{"formula": "monoclinic Cd3ZnHgSe4Te", "sg": "Cm, monoclinic", "xc": "vdW-DF3-opt1", "remark": "doubtful: it includes the strain energy of another functional's geometry", "ΔH_mix relative to Cd3Hg2Se4Te (Cm) and Cd3Zn2Se4Te (Cm) [meV per atom]": 4.322}